DFT results

Formula; Space group; Functional; L*; Color coordinate a*; CIE 1976 b* coordinate; CIELAB chroma C*
tetragonal CaZn2Ge2; I4/mmm; r²SCAN; 78; 2; -4; 4
tetragonal YPd2Ga2; I4/mmm; r²SCAN; 84; -1; 21; 21
orthorhombic Ca6PdAg5; Cmmm; r²SCAN; 87; -3; 17; 18
orthorhombic Ca3Mg2Zn9; Immm; r²SCAN; 87; 0.00; 3; 3
SrMgAu; P-62m; r²SCAN; 85; 0.00; 3; 3
NbRhPd2; P4/mmm; r²SCAN; 84; 1; -1; 1
rhombohedral Sr2MgSbO6; R-3; r²SCAN; 20; -5; -14; 14
cubic K4CePa3O12; Im-3m; r²SCAN; 38; -1; -11; 11
tetragonal Sc5CBi2Sb; P4/mmm; r²SCAN; 69; 0.00; -2; 2
hexagonal Zr4Al3C6; P63/mmc; r²SCAN; 69; -6; 2; 6
tetragonal Ta4Nb3Sn; P4/mmm; r²SCAN; 78; 3; 5; 6
tetragonal CaPd5Bi2; I4/mmm; r²SCAN; 82; 2; 7; 7
tetragonal Pd4Pt4Au; I4/mmm; r²SCAN; 87; 1; 4; 4
Hf5In4Al; P4/mmm; r²SCAN; 75; 0.00; 3; 3
zeta-V4C3; -; r²SCAN; 79; 1; 1; 1
tetragonal YCu4Ge2; P42/mnm; r²SCAN; 77; -1; 4; 4
La3In2Al4; C2/m; r²SCAN; 73; 2; -2; 2
rhombohedral Ca3Mg7Al2; R-3m; r²SCAN; 88; -1; 0.00; 1
hexagonal MgFe6P4; P-6m2; r²SCAN; 75; 0.00; 2; 2
ZnGa2Al4; R-3m; r²SCAN; 96; 0.00; 0.00; 0.00
tetragonal Sc5Zn2Sn; I4/mcm; r²SCAN; 71; 1; -2; 2
orthorhombic Hf3CAs; Cmcm; r²SCAN; 75; 1; 6; 6
hexagonal YAgZn4; P6/mmm; r²SCAN; 85; 6; 18; 19
Rh5Ge2Si; Pbam; r²SCAN; 80; 0.00; 4; 4